At the r2SCAN level, PbPd7P2 in I4/mmm (+2.4% biaxial strain in the (001) plane) shows a lattice constant a of 4.096 Å, a lattice constant c of 19.49 Å, a density of 10.30 g/cm³, a mean distance to the nearest neighbour of 2.534 Å, a shortest distance from Pb to its first shell of neighbours of 2.896 Å and a longest distance from Pb to its first shell of neighbours of 2.943 Å.
At the r2SCAN+rVV10 level, C6H7IO3 in P21 shows an electrons per atom (filled shells, I 5p) of 4.8 and a band centre from the valence band top (filled shells, I 5p) of -1.37 eV.